DFT results

IrLa2MgO6 (No. 14) | DFT-r2SCAN | elastic constant (C44): 60.6 GPa | elastic constant (C55): 55.5 GPa | elastic constant (C66): 94.9 GPa | elastic constant (C15): 16.5 GPa | elastic constant (C25): 5.3 GPa | elastic constant (C35): -7.9 GPa
Fe2GaY6 (No. 71) | DFT-r2SCAN | elastic constant (C44): 37.1 GPa | elastic constant (C55): 33.7 GPa | elastic constant (C66): 30.1 GPa
Rh6CuGa5 (Cmmm) | DFT-r2SCAN | elastic constant (C11): 342 GPa | elastic constant (C12): 137 GPa | elastic constant (C13): 166 GPa | elastic constant (C22): 340 GPa | elastic constant (C23): 162 GPa | elastic constant (C33): 312 GPa
Ca3Rh2Si4 (C2/m) | DFT-r2SCAN | elastic constant (C46): -0.2 GPa
β-titanium(IV) hydrogen phosphate | r2SCAN+rVV10 | elastic constant (C44): 18.6 GPa | elastic constant (C55): 37.4 GPa | elastic constant (C66): 17.2 GPa | elastic constant (C15): 17.9 GPa | elastic constant (C25): 3.7 GPa | elastic constant (C35): -0.4 GPa
ordered ZnIn0.5Ga2.5 (No. 71) | DFT-r2SCAN | elastic constant (C44): 13.3 GPa | elastic constant (C55): 6.7 GPa | elastic constant (C66): 10.1 GPa
BaBiVO5 (P-1) | DFT-r2SCAN | elastic constant (C44): 27.6 GPa | elastic constant (C55): 27.7 GPa | elastic constant (C66): 30.7 GPa | elastic constant (C14): 0.1 GPa | elastic constant (C15): 10.1 GPa | elastic constant (C16): -5.8 GPa
Mg3Ni4Sn2 (No. 164) | DFT-r2SCAN | elastic constant (C11): 202 GPa | elastic constant (C12): 83.4 GPa | elastic constant (C13): 55.9 GPa | elastic constant (C33): 194 GPa | elastic constant (C44): 45.6 GPa | elastic constant (C14): -28.0 GPa
Mo12Ga2AlSi (Pmmm) | DFT-r2SCAN | elastic constant (C11): 468 GPa | elastic constant (C12): 135 GPa | elastic constant (C13): 136 GPa | elastic constant (C22): 469 GPa | elastic constant (C23): 136 GPa | elastic constant (C33): 468 GPa
BeGeAsP (Cc) | DFT-r2SCAN | elastic constant (C44): 77.7 GPa | elastic constant (C55): 77.7 GPa | elastic constant (C66): 47.8 GPa | elastic constant (C15): 0.3 GPa | elastic constant (C25): -0.3 GPa | elastic constant (C35): -0.6 GPa
BiLaTe (No. 62) | r2SCAN+rVV10 | elastic constant (C44): 30.8 GPa | elastic constant (C55): 30.5 GPa | elastic constant (C66): 54.9 GPa
Bi2MnTe4 (manganese bismuth telluride) (No. 12) | r2SCAN+rVV10 | elastic constant (C46): 0.8 GPa
BaCuZn2 (No. 63) | DFT-r2SCAN | elastic constant (C11): 80.2 GPa | elastic constant (C12): 29.7 GPa | elastic constant (C13): 43.7 GPa | elastic constant (C22): 72.0 GPa | elastic constant (C23): 20.6 GPa | elastic constant (C33): 80.1 GPa
CuNiRhZr (No. 47) | DFT-r2SCAN | elastic constant (C11): 274 GPa | elastic constant (C12): 154 GPa | elastic constant (C13): 147 GPa | elastic constant (C22): 276 GPa | elastic constant (C23): 136 GPa | elastic constant (C33): 252 GPa
GeS2Se2Sr2 (No. 11) | r2SCAN+rVV10 | elastic constant (C11): 71.1 GPa | elastic constant (C12): 22.5 GPa | elastic constant (C13): 26.6 GPa | elastic constant (C22): 71.0 GPa | elastic constant (C23): 19.0 GPa | elastic constant (C33): 72.3 GPa
ZrW2O8 (zirconium tungstate) (No. 12) | r2SCAN+rVV10 | elastic constant (C11): 106 GPa | elastic constant (C12): 21.4 GPa | elastic constant (C13): 21.9 GPa | elastic constant (C22): 156 GPa | elastic constant (C23): 14.5 GPa | elastic constant (C33): 31.8 GPa